Simulation summary

- LuHCl (P4/nmm): r2SCAN+rVV10 total magnetic moment 0.00 μB/formula unit
- Ag4CdFe2TiO8 (C2/m): r2SCAN magnetic moment per formula unit 0.00 μB
- KSrCoO3 (Cmce): r2SCAN net moment per formula unit 0.00 μB
- SrAu5Al2As (Pmn21): r2SCAN net magnetic moment 0.00 μB/formula unit
- BeP2O6 (P43212): r2SCAN total spin moment 0.00 μB/formula unit
- MnCu2Ga (Fm-3m): HSE06 total magnetic moment per formula unit 4.07 μB
- TiWC2 (R3m): r2SCAN net moment 0.00 μB/formula unit
- CoIr (P4/mmm): r2SCAN total magnetic moment per formula unit 0.00 μB
- Rb3AgPb2F9 (P-3m1): r2SCAN magnetic moment 0.00 μB per formula unit
- HfZrFe4 (F-43m): r2SCAN net moment 7.25 μB/formula unit
- Si3O3(PO4)2 (P-1): r2SCAN+rVV10 total magnetic moment 0.00 μB/formula unit
- Ca2InS3 (I4/mmm): r2SCAN+rVV10 magnetic moment 0.00 μB per formula unit
- Sc3SbTe (Pnma): PBEsol net moment 0.00 μB per formula unit
- Hg2GaCl5 (P2/c): r2SCAN+rVV10 magnetic moment per formula unit 0.00 μB
- Fe3PtNi4 (Pmmm): SCAN (remark: another spin order may be lower) total spin moment per formula unit 11.96 μB
- Ti3Au5 (P4/mmm): PBEsol (remark: doubtful: the run may have ended in a false, metastable or unconverged electronic or spin state) net magnetic moment 0.00 μB/formula unit
- Cu3Se2 (Imma): r2SCAN (remark: the magnetic order is undecided) magnetic moment 0.22 μB/formula unit
- NiPt2Sn6 (P4bm): r2SCAN total spin moment per formula unit 0.00 μB
- Ta2CrCo (Fm-3m): LDA (remark: another spin order may be lower) magnetic moment 0.86 μB per formula unit
- Mn2SeTe (P-6m2): BLYP magnetic moment 0.00 μB per formula unit
- KCuTiS3 (Pnma): r2SCAN magnetic moment 0.00 μB per formula unit
- alpha-cobalt pyrophosphate (P21/c): r2SCAN+U magnetic moment 0.00 μB per formula unit
- CrFeTe2 (P-3m1): AM05 (remark: another spin order may be lower) magnetic moment 4.02 μB/formula unit
- RbTiCdAs2 (Cmmm): r2SCAN magnetic moment 0.00 μB/formula unit